Task: estimate the r²SCAN+SOC result for holes in Ag2CO3 in P21/m (remark: The undoped crystal's own electrons and holes change the coefficient by 10 μV/K or more up to 10¹⁸ per cm³ at 600 K and up to 10¹⁹ at 900 K, and the second set's often at heavier doping and lower temperature too. Those values hang on the gap, and on giving electrons and holes the same relaxation time. r2SCAN usually makes a gap too narrow. HSE06 gives these bands a gap of 1.87 eV).
Answer: Seebeck coefficient at 600 K and a carrier concentration of 1e+18 cm⁻³ 709 μV/K, Seebeck coefficient at 600 K and a carrier concentration of 1e+19 cm⁻³ 521 μV/K, Seebeck coefficient at 600 K and a carrier concentration of 1e+20 cm⁻³ 324 μV/K and Seebeck coefficient at 600 K and a carrier concentration of 1e+21 cm⁻³ 136 μV/K